Compound  Space group  Functional  Result
Ca2RhGa  R3m, No. 160  r2SCAN+rVV10  4d-projected electron count per Rh site in the occupied bands 8.7; occupied Rh 4d band center relative to the Fermi level -2.40 eV; 4s-projected electron count per Ga site in the occupied bands 1.5; occupied Ga 4s band center relative to the Fermi level -6.73 eV; 4p-projected electron count per Ga site in the occupied bands 2.5; occupied Ga 4p band center relative to the Fermi level -2.66 eV
TiRh2Cu  P4/mmm, No. 123  r²SCAN  3d-projected electron count per Ti site in the occupied bands 2.8; occupied Ti 3d band center relative to the Fermi level -2.54 eV; 4d-projected electron count per Rh site in the occupied bands 8.4; occupied Rh 4d band center relative to the Fermi level -2.61 eV; 3d-projected electron count per Cu site in the occupied bands 9.7; occupied Cu 3d band center relative to the Fermi level -2.81 eV
Li3B7O12  P-1, No. 2  r²SCAN  2p-projected electron count per B site in the occupied bands 1.1; normalized first moment of the occupied B 2p projected density of states about the VBM -5.25 eV; 2p-projected electron count per O site in the occupied bands 5.0; normalized first moment of the occupied O 2p projected density of states about the VBM -3.23 eV
V2Ni6Rh  C2/m, No. 12  r²SCAN  3d-projected electron count per V site in the occupied bands 3.9; occupied V 3d band center relative to the Fermi level -2.48 eV; 3d-projected electron count per Ni site in the occupied bands 8.8; occupied Ni 3d band center relative to the Fermi level -2.06 eV; 4d-projected electron count per Rh site in the occupied bands 8.3; occupied Rh 4d band center relative to the Fermi level -3.45 eV
Ba3Pt2Zn  Pnma, No. 62  r²SCAN  5p-projected electron count per Ba site in the occupied bands 6.0; occupied Ba 5p band center relative to the Fermi level -14.12 eV; 5d-projected electron count per Pt site in the occupied bands 9.5; occupied Pt 5d band center relative to the Fermi level -2.83 eV; 3d-projected electron count per Zn site in the occupied bands 10; occupied Zn 3d band center relative to the Fermi level -7.45 eV
SrMgPd  P-62m, No. 189  r²SCAN  4d-projected electron count per Pd site in the occupied bands 9.7; occupied Pd 4d band center relative to the Fermi level -2.88 eV
Zn3TeSe2  Cc  r2SCAN+rVV10  3d-projected electron count per Zn site in the occupied bands 10; normalized first moment of the occupied Zn 3d projected density of states about the VBM -6.68 eV; 5s-projected electron count per Te site in the occupied bands 1.9; normalized first moment of the occupied Te 5s projected density of states about the VBM -10.99 eV; 5p-projected electron count per Te site in the occupied bands 5.1; normalized first moment of the occupied Te 5p projected density of states about the VBM -2.19 eV
La3Cu2Ag  P4/mmm, No. 123  r²SCAN  5d-projected electron count per La site in the occupied bands 2.3; occupied La 5d band center relative to the Fermi level -1.79 eV; 4f-projected electron count per La site in the occupied bands 0.2; occupied La 4f band center relative to the Fermi level -1.38 eV; 3d-projected electron count per Cu site in the occupied bands 9.7; occupied Cu 3d band center relative to the Fermi level -3.02 eV
Fe4Rh3Pt  Pmma, No. 51  r²SCAN  3d-projected electron count per Fe site in the occupied bands 6.4; occupied Fe 3d band center relative to the Fermi level -3.83 eV; 4d-projected electron count per Rh site in the occupied bands 8.4; occupied Rh 4d band center relative to the Fermi level -3.16 eV; 5d-projected electron count per Pt site in the occupied bands 9.0; occupied Pt 5d band center relative to the Fermi level -4.20 eV
Mg8RuAg2  Immm, No. 71  r²SCAN  4d-projected electron count per Ru site in the occupied bands 8.2; occupied Ru 4d band center relative to the Fermi level -1.47 eV; 4d-projected electron count per Ag site in the occupied bands 9.9; occupied Ag 4d band center relative to the Fermi level -5.47 eV
Cs3K2ScF9  P-3m1, No. 164  r²SCAN  5p-projected electron count per Cs site in the occupied bands 5.9; occupied Cs 5p band center relative to the Fermi level -4.83 eV; 3p-projected electron count per K site in the occupied bands 6.0; occupied K 3p band center relative to the Fermi level -9.16 eV; 3d-projected electron count per Sc site in the occupied bands 1.1; occupied Sc 3d band center relative to the Fermi level -1.63 eV
Zr2NiGeSi  C2/m, No. 12  r²SCAN  4d-projected electron count per Zr site in the occupied bands 3.1; occupied Zr 4d band center relative to the Fermi level -2.28 eV; 3d-projected electron count per Ni site in the occupied bands 8.9; occupied Ni 3d band center relative to the Fermi level -2.41 eV; 4s-projected electron count per Ge site in the occupied bands 1.4; occupied Ge 4s band center relative to the Fermi level -9.48 eV
CaLaIrO6  P-31c, No. 163  r²SCAN  5d-projected electron count per La site in the occupied bands 1.0; occupied La 5d band center relative to the Fermi level -3.12 eV; 4f-projected electron count per La site in the occupied bands 0.2; occupied La 4f band center relative to the Fermi level -2.11 eV; 5d-projected electron count per Ir site in the occupied bands 5.8; occupied Ir 5d band center relative to the Fermi level -5.78 eV
RbMgInF6  Imma  r²SCAN  2p-projected electron count per F site in the occupied bands 5.7; normalized first moment of the occupied F 2p projected density of states about the VBM -1.52 eV
Tl2USb2S6  P-1, No. 2  r2SCAN+rVV10  6s-projected electron count per Tl site in the occupied bands 1.9; normalized first moment of the occupied Tl 6s projected density of states about the VBM -4.68 eV; 6p-projected electron count per Tl site in the occupied bands 0.9; 6d-projected electron count per U site in the occupied bands 2.3; 5f-projected electron count per U site in the occupied bands 2.9; normalized first moment of the occupied U 5f projected density of states about the VBM -0.63 eV
W2Cr3Fe  R-3m, No. 166  r²SCAN  5d-projected electron count per W site in the occupied bands 4.9; occupied W 5d band center relative to the Fermi level -2.77 eV; 3d-projected electron count per Cr site in the occupied bands 5.2; occupied Cr 3d band center relative to the Fermi level -2.32 eV; 3d-projected electron count per Fe site in the occupied bands 6.7; occupied Fe 3d band center relative to the Fermi level -2.92 eV